Computed values

* La3YO4I4 in No. 107: SevenNet-l3i5+D3(BJ) (machine-learned potential) conventional cell volume 613.5 Å³, number of formula units Z 2